1. ZrMoSi2 (space group Pmmm): PET-OMAD-S (machine-learned potential) unit-cell volume 62.68 Å³, number of atoms in the cell 4